DFT results

Ba₂SrMoO₆ (Fm3̄m) | r²SCAN | volume of the unit cell: 637.7 Å³ | number of formula units Z: 4 | volume per atom: 15.94 Å³
Mg₂MnSbO₆ (P1) | r2SCAN+U | volume of the unit cell (10 atoms): 106.1 Å³ | volume per atom: 10.61 Å³
Y₂Cu₂GeSn (P3m1) | GGA-PBEsol | volume of the unit cell: 117.1 Å³ | number of formula units Z: 1 | volume per atom: 19.52 Å³
BaFeF₄ (Cmc2₁) | revPBE | volume of the unit cell: 399.8 Å³ | number of formula units Z: 4
Sc₄CSeS₂ (Cccm) | GGA-PBEsol | volume of the unit cell (Z = 4): 535.3 Å³
PdAu₄In (P1̄) | SevenNet-l3i5 (machine-learned potential) | volume of the unit cell: 108.8 Å³ | number of atoms in the cell: 6
SrLu₂GeO₆ (P2₁) | r²SCAN | volume of the unit cell: 243.4 Å³ | number of formula units Z: 2
Ti4Co2Al3Ga3 (I4/mmm) | SOGGA (remark: doubtful) | volume of the unit cell: 335.0 Å³ | number of formula units Z: 2
PmPd₄Hg (F4̄3m) | r²SCAN | volume of the unit cell: 436.8 Å³ | number of atoms in the cell: 24
HfZr2TiO8 (Pmm2) | MACE-MPA-0 (machine-learned potential) | volume of the unit cell: 135.4 Å³ | number of formula units Z: 1
ScHfZnCd (P4mm) | GGA-PBEsol | volume of the unit cell (Z = 1): 76.34 Å³ | volume per atom: 19.09 Å³
Li₂MnCl₄ (Cmmm) | PET-OMat-S (machine-learned potential) | volume of the unit cell: 284.1 Å³ | number of atoms in the cell: 14
PaTe2 (P-3m1) | GGA-PBEsol | volume of the unit cell (3 atoms): 103.5 Å³
ScGaN₂ (P3m1) | PET-MAD-S 1.6 (machine-learned potential) | volume of the unit cell: 51.49 Å³ | number of atoms in the cell: 4
V₂PdPt₉ (P4/mmm) | r²SCAN | volume of the unit cell: 178.4 Å³ | number of formula units Z: 1 | volume per atom: 14.87 Å³
Mg3ZnSi2 (Pn-3m) | r2SCAN+D4 | volume of the unit cell: 237.4 Å³ | number of formula units Z: 2 | volume per atom: 19.78 Å³
CdPbF6 (R-3) | PET-MAD-S 1.6 (machine-learned potential) | volume of the unit cell (hexagonal axes): 378.4 Å³ | number of formula units Z: 3 | volume per atom: 15.77 Å³
Sc₂GaAl (Fm3̄m) | GGA-PBEsol | volume of the unit cell: 294.9 Å³ | number of atoms in the cell: 16
Cd(H₂PO₃)₂·H₂O (P1̄) | r2SCAN+rVV10 | volume of the unit cell (32 atoms): 323.5 Å³
Ni₃Pt₂Mn (P4/mmm) | GGA-PBEsol | volume of the unit cell: 74.72 Å³ | number of formula units Z: 1
lanthanum ferrite (Pnma) | GGA-PBEsol | volume of the unit cell: 223.7 Å³ | number of formula units Z: 4
MnFeCo₆ (P4/mmm) | GGA-PBE | volume of the unit cell (Z = 1): 88.88 Å³
NaMg₄Pd₅ (P4/mmm) | GGA-PBEsol | volume of the unit cell (10 atoms): 160.6 Å³
Mg₃Pt₂ZnSi₂ (P3m1) | MS-PBEl | volume of the unit cell: 131.3 Å³ | number of formula units Z: 1 | volume per atom: 16.41 Å³
Au₅Sn₄ (I4/m) | r2SCAN+rVV10 | volume of the unit cell: 424.1 Å³ | number of atoms in the cell: 18
Mo₂MnIr₉ (R3̄m) | r2SCAN+rVV10 | volume of the unit cell (hexagonal axes): 509.8 Å³ | number of formula units Z: 3 | volume per atom: 14.16 Å³
In₄NSbPAs (Cm) | HSE06 | volume of the unit cell: 403.6 Å³ | number of atoms in the cell: 16
CrAu₃ (Pm3̄m) | MACE-MPA-0 (machine-learned potential) | volume of the unit cell (4 atoms): 70.87 Å³ | volume per atom: 17.72 Å³
Ba2ScTaS6 (P21/c) | GGA-PBE | volume of the unit cell: 483.0 Å³ | number of formula units Z: 2
MgPd2Ga (Cmcm) | SG4 | volume of the unit cell: 236.3 Å³ | number of formula units Z: 4 | volume per atom: 14.77 Å³
Fe3IrNi2B6 (Amm2) | MACE-MPA-0 (machine-learned potential) | volume of the unit cell: 199.7 Å³ | number of atoms in the cell: 24
Mg₄Al₃GaAs₄O₄ (P1) | r²SCAN | volume of the unit cell: 267.0 Å³ | number of formula units Z: 1